First-principles data

Formula & Space group & Method & Remark & Enthalpy of formation [eV atom⁻¹] & measured \\
\hline
3C-carborundum & - & revTPSS & - & -0.31 & formation enthalpy -66.9 kJ/mol (3C, 300 K) \\
LaIrAsO & P4/nmm & vdW-DF-C09 & doubtful: it includes the strain energy of another functional's geometry & -1.92 & - \\
VCs3Te4 & I-43m & r2SCAN+D3(BJ)-ATM & - & -0.92 & - \\
Cr5Ta4Ti & P4/mmm & HSE06 & doubtful: it includes the strain energy of another functional's geometry & 0.53 & - \\
NbGa4O8 & C2/m & SevenNet-0 (machine-learned potential) & - & -2.01 & - \\
SrBa5 & Cm & r2SCAN & - & -0.06 & - \\
In3Pt5 & Cmmm & r2SCAN & - & -0.51 & - \\
ordered Mg0.5Zn1.5RhSi & P3m1 & r2SCAN & - & -0.50 & - \\
Ge3Si2C & Cm & r2SCAN & - & 0.26 & - \\
RhCa3As2 & Pnma & r2SCAN & - & -1.12 & - \\
NdAlO3 (neodymium aluminum oxide) & R-3c & r2SCAN+rVV10 & - & -3.66 & formation enthalpy -1794.1 kJ/mol, or -3.7189 eV/atom (perovskite, 298 K) \\
ZnCa2Sr5 & Pbam & r2SCAN & - & -0.01 & - \\
Sr2Au7In & P-4m2 & r2SCAN & - & -0.54 & - \\
CsBSe2 & C2/c & r2SCAN+rVV10 & - & -0.79 & - \\
LaMgZnIn & F-43m & r2SCAN & - & -0.39 & - \\
Ga8Fe4Y & I4/mmm & r2SCAN & - & -0.24 & - \\